RbBrCl$_{2}$ [R$\bar{3}$m] | r²SCAN | formation energy from the elements: -1.2 eV per atom [observed: RbBrCl2 (phase not stated): formation enthalpy -116.2 kcal/mol (298 K)]
TaInN2 [P3m1] | MACE-MPA-0 (machine-learned potential) (remark: doubtful: it relaxed to a cell whose proportions differ from the given one's by over 8%) | formation energy from the elements: -0.3 eV per atom
Ru$_{2}$Al$_{3}$ [I4/mmm] | GGA-PBEsol | formation energy from the elements: -0.7 eV per atom
RbLuSn$_{2}$O$_{6}$ [C2/m] | r²SCAN | formation energy from the elements: -2.3 eV per atom
Ag$_{4}$IrO$_{4}$ [I4/m] | r²SCAN | formation energy from the elements: -0.3 eV per atom
Sc$_{3}$Zr [Pm$\bar{3}$m] | GGA-PBE | formation energy from the elements: 0.0 eV per atom
AuAg$_{2}$In [P3m1] | DFT-LDA | formation energy from the elements: 0.0 eV per atom
YAlN$_{2}$ [P3m1] | MACE-MPA-0+D3(BJ) (machine-learned potential) | formation energy from the elements: -1.3 eV per atom
cristobalite-type BAsO4 [I-4] | PBE+D3(BJ) | formation energy from the elements: -1.6 eV per atom
ReMnRu [Amm2] | r²SCAN | formation energy from the elements: 0.0 eV per atom
BiSbSeTe2 [C2/m] | PET-OMat-S+D3(BJ) (machine-learned potential) | formation energy from the elements: -0.3 eV per atom
Lu2(CN2)3 [P6/mmm] | r²SCAN+D3 | formation energy from the elements: -0.9 eV per atom
Y2Tl [P63/mmc] | r²SCAN+rVV10 | formation energy from the elements: -0.4 eV per atom
In$_{2}$BP$_{3}$ [I$\bar{4}$m2] | PET-OMAD-S (machine-learned potential) | formation energy from the elements: 0.0 eV per atom
Ta$_{2}$VN$_{3}$ [P$\bar{6}$] | MACE-MPA-0 (machine-learned potential) | formation energy from the elements: -0.9 eV per atom
CsAgH$_{2}$ [R$\bar{3}$m] | r²SCAN+rVV10 | formation energy from the elements: 0.0 eV per atom
PbSbO2Br [Cmcm] | r²SCANh | formation energy from the elements: -1.3 eV per atom
delta′-NbN [P63/mmc] | GGA-PBE (remark: doubtful: it includes the strain energy of another functional's geometry) | formation energy from the elements: -1.1 eV per atom [observed: NbN (phase not stated): formation enthalpy -246.86 kJ/mol (298 K)]
BaCuSbF [P4/nmm] | r²SCAN+rVV10 | formation energy from the elements: -1.9 eV per atom
Hf$_{2}$Ni$_{3}$Be$_{14}$ [R$\bar{3}$m] | r²SCAN | formation energy from the elements: -0.3 eV per atom
Y$_{5}$Os$_{4}$Si$_{14}$ [P2$_{1}$/c] | r²SCAN | formation energy from the elements: -0.7 eV per atom
LaIrSiN [P4/nmm] | r²SCAN | formation energy from the elements: -1.4 eV per atom
CdVO$_{3}$Cl [C2/m] | r²SCAN+rVV10 | formation energy from the elements: -2.1 eV per atom
Na$_{3}$Ca$_{3}$GaP$_{4}$ [P6$_{3}$mc] | r²SCAN | formation energy from the elements: -1.0 eV per atom